First-principles data

| crystal | space group | method | unit cell volume (hexagonal axes) [Å³] | number of atoms in the cell |
|---|---|---|---|---|
| CsAcSeTe | R3m | HSE06 | 509.6 | 12 |